Simulation summary

According to HSE06+D3, monoclinic AuAgB₂O₄ (space group C2, no. 5) has a calculated band gap of 3.64 eV.

At the r²SCAN level, CdZnSeTe (space group R3m) (remark: without LO-TO splitting) shows a top zone-centre optical mode of 182 cm^-1.

According to r²SCAN+rVV10, the rock salt-type NaCl(110)/Ru(0001) interface has a film–substrate separation of 2.67 Å.

According to r²SCAN with HSE06's shift, amorphous Si25Ge11Te64 (remark: a learned potential made the glass) has a refractive index at 1550 nm of 3.385.

At the r²SCAN+SOC level, electrons in Na3AgO2 (space group Ibam) shows a (PF/τ)_max (300 K) of 3.5 ×10¹⁰ W/(m K² s), a (PF/τ)_max (600 K) of 9.7 ×10¹⁰ W/(m K² s) and a (PF/τ)_max (900 K) of 18 ×10¹⁰ W/(m K² s).

According to r²SCAN, Li<sub>5</sub>V<sub>2</sub>N<sub>5</sub> (space group C2/m) has a calculated min. direct gap of 2.02 eV.

According to r²SCAN, IrGa<sub>3</sub> (space group P4<sub>2</sub>/mnm) has a nearest-neighbour bond length d(Ir–Ga) of 2.45 Å.

At the r²SCAN+D3(BJ) level, Ga<sub>3</sub>Al<sub>3</sub>TeSe<sub>2</sub>S<sub>3</sub> (space group P31m) (+2% biaxial strain in the (0001) plane) shows a lowest q = 0 optical phonon frequency ν<sub>opt</sub> (minus sign if imaginary) of 69.72 cm^-1.

At the r²SCAN level, V4As3 (space group C2/m) (remark: metallic, and in good metals electrons carry most of the heat) shows a ratio of bulk to shear moduli (K/G) of 1.33, a longitudinal sound velocity of 5.73 km s⁻¹, a shear-wave speed c<sub>s</sub> of 3.51 km s⁻¹, an average sound velocity of 3.87 km s⁻¹, a θ<sub>D</sub> of 462 K and a κ<sub>L</sub>,min of 1.1 W/m·K.

According to r²SCAN, ScRuIn<sub>5</sub> (space group P4/mmm) has an average interband contribution to Im(ε) in the 800–2500 nm range of 29.

According to PBEsol, orthorhombic ordered ZrS₀.₅Se₀.₅Te (space group No. 25) has a formation energy from the elements of -0.98 eV/atom.

At the r²SCAN+U level, Cs<sub>2</sub>RbPuO<sub>5</sub> (space group Immm) shows an E<sub>hull</sub> of 0.0 meV/atom and a density ρ of 5.85 g cm⁻³.